Simulation summary

hexagonal GaFe₆Si [P6̄m2] was studied in WC (remark: another spin order may be lower), where its magnetic moment equals 12.38 μB/formula unit.
rhombohedral V₂CrGaO₆ [R3] was studied in r²SCAN+U, where its total spin moment equals 0.00 μB/formula unit.
monoclinic VTiHfN₃ [C2/c] was studied in RPBE (remark: another spin order may be lower), where its total magnetic moment per formula unit equals 1.17 μ_B.
Within DFT (LDA), cubic manganese aluminum [Pm3̄m] (remark: another spin order may be lower) is found to have a total spin moment per formula unit of 1.76 μB.
CrRhPt [C2/m] was studied in DFT-r2SCAN, where its net magnetic moment equals 0.00 μB per formula unit.
orthorhombic Al₂PtCo₃Ir₂ [Pmmm] was studied in DFT-r2SCAN (remark: another spin order may be lower), where its net moment equals 6.58 μB/formula unit.
Within DFT-r2SCAN, rhombohedral Zr₁₆Bi₁₅YO₅₆ [R3̄m] is found to have a magnetic moment of 0.00 μB/formula unit.
Within DFT-PBEsol, tetragonal Ti₆Sb₂H [P4̄m2] is found to have a net moment of 0.00 μB/formula unit.
RhBe [P213] was studied in DFT-r2SCAN, where its magnetic moment equals 0.00 μB per formula unit.
Within DFT-r2SCAN, tetragonal IrLaSrN₂ [I4mm] is found to have a net magnetic moment of 0.00 μB per formula unit.
Within DFT-PBEsol, trigonal Pd₂CoFe [P3m1] (remark: another spin order may be lower) is found to have a total magnetic moment per formula unit of 5.11 μB.
Ca3O2 [Cmcm] was studied in DFT-r2SCAN, where its total magnetic moment equals 0.00 μB per formula unit.
tetragonal iron digermanide [I4/mcm] was studied in DFT-r2SCAN, where its total magnetic moment per formula unit equals 0.00 μB.
Within r²SCAN+U, Ba2AlCr2F11 [P32] is found to have a total spin moment per formula unit of 0.00 μB.
NaLiZnTe2 [I-4m2] was studied in r²SCAN+rVV10, where its magnetic moment per formula unit equals 0.00 μB.
tetragonal MoWB₂ [I4₁md] was studied in DFT-PBE, where its total magnetic moment per formula unit equals 0.00 μ_B.
Within DFT (LDA), D022 VPt3 [I4/mmm] is found to have a total moment μ_tot of 0.47 μB per formula unit.
orthorhombic Ti₂Ge₃Si [Pmma] was studied in DFT-PBEsol, where its total spin moment equals 0.00 μB per formula unit.
orthorhombic MoTi₂B [Cmcm] was studied in DFT-r2SCAN (remark: the magnetic order is undecided), where its total moment μ_tot equals 0.00 μB per formula unit.
(ClO2F)(ClF3) [P1] was studied in r²SCAN+rVV10, where its total magnetic moment equals 0.00 μB/formula unit.
Within PBEsol+SOC, cubic AlCoIrTi [F4̄3m] (remark: other calculations of this phase find no net moment) is found to have a total magnetic moment of 0.99 μB/formula unit.
monoclinic HfGeSb₂Te₆ [Cm] was studied in r²SCAN+rVV10, where its total spin moment equals 0.00 μB/formula unit.
monoclinic NiV₅O₉F₃ [Cm] was studied in PBE+U (remark: another spin order may be lower), where its total magnetic moment equals 7.99 μB/formula unit.
olivine-type GdNaGeO₄ was studied in DFT-r2SCAN (remark: the magnetic order is undecided), where its net magnetic moment equals 0.00 μB per formula unit.